DFT results

[N12] Ti₅Cr₃C₂N₂ (C2) (remark: another spin order may be lower): total spin moment per formula unit = 1.53 μB
[r2SCAN+rVV10] FeGaO₂(OH)₂ (Pm): total spin moment per formula unit = 0.00 μB
[r2SCAN+U] FeAlO₃ (R3̄): total spin moment per formula unit = 0.00 μB
[DFT-PBE] Rb₃NbSe₄ (I4̄3m): total spin moment per formula unit = 0.00 μB
[DFT (r2SCAN)] Cs₂InCrI₃Cl₃ (Fmm2) (remark: another spin order may be lower): total spin moment per formula unit = 3.0 μB
[DFT (r2SCAN)] Li₂Ni₂SeO₆ (C2/m): total spin moment per formula unit = 0.00 μB
[PBE+U] lithium iron(III) pyrophosphate (P2₁): total spin moment per formula unit = 0.00 μB
[DFT (r2SCAN)] SrSiF6 (R-3): total spin moment per formula unit = 0.00 μB